Computed values

## RaMgSi (P4/nmm)
r²SCAN results
unit cell volume (Z = 2): 180.1 Å³

## C15 CaAl2 (Fd-3m)
PET-OMat-S (machine-learned potential) results
unit cell volume: 515.3 Å³
number of formula units Z: 8
volume per atom: 21.47 Å³

## rhombohedral As1 S2 Tl1 (R3m)
MACE-MPA-0 (machine-learned potential) results
cell volume V (hexagonal axes): 285.5 Å³
number of formula units Z: 3
volume per atom: 23.79 Å³

## TaCuGe2 (P4/nmm)
r²SCAN results
unit cell volume: 120.5 Å³
number of formula units Z: 2